Simulation summary

* Be2GeSiP4 (I-4, tetragonal), at 300 K: DFT-r2SCAN phonon thermal conductivity along the a axis 78 W/(m K), κ_lat (b axis) 78 W/(m K), κ_L,c 73 W/(m K)
* α-dinickel diphosphate (P21/c, monoclinic), at 600 K: r2SCAN+U phonon thermal conductivity along the a axis 3.3 W/(m K), κ_lat (b axis) 2.7 W/(m K), κ_L,c 3.0 W/(m K)
* Mn2GeSe4 (I-42m, tetragonal), at 600 K: r2SCAN+rVV10 κ_ph 1.6 W/(m K), lattice contribution to thermal conductivity in the isotopically pure limit 1.6 W/(m K), polycrystalline lattice thermal conductivity (100 nm grain size) 1.3 W/(m K), lattice thermal diffusivity 1.0 mm²/s, C_V 1.59 MJ/(m³ K), heat-capacity-weighted anharmonic phonon linewidth as a percentage of frequency 3.8
* CuBe2GaSe4 (I-42m, tetragonal), at 600 K: DFT-r2SCAN κ_ph 7.4 W/(m K), lattice contribution to thermal conductivity in the isotopically pure limit 7.5 W/(m K), polycrystalline lattice thermal conductivity (100 nm grain size) 4.2 W/(m K), lattice thermal diffusivity 3.6 mm²/s, C_V 2.06 MJ/(m³ K), heat-capacity-weighted anharmonic phonon linewidth as a percentage of frequency 2.3
* Ca2BiScO6 (P21/c, monoclinic), at 600 K: DFT-r2SCAN phonon thermal conductivity along the a axis 2.2 W/(m K), κ_lat (b axis) 2.2 W/(m K), κ_L,c 2.4 W/(m K)
* NiP2S6 (C2, monoclinic), at 300 K: r2SCAN+rVV10 κ_ph 8.6 W/(m K), lattice contribution to thermal conductivity in the isotopically pure limit 8.6 W/(m K), polycrystalline lattice thermal conductivity (100 nm grain size) 4.8 W/(m K), lattice thermal diffusivity 4.9 mm²/s, C_V 1.74 MJ/(m³ K), heat-capacity-weighted anharmonic phonon linewidth as a percentage of frequency 0.87
* SrZrSi2O7 (P21/c, monoclinic), at 600 K: DFT-r2SCAN phonon thermal conductivity along the a axis 2.1 W/(m K), κ_lat (b axis) 1.7 W/(m K), κ_L,c 2.1 W/(m K)
* Gd11Y5O24 (C2, monoclinic), at 600 K: DFT-r2SCAN phonon thermal conductivity along the a axis 4.6 W/(m K), κ_lat (b axis) 4.8 W/(m K), κ_L,c 4.8 W/(m K)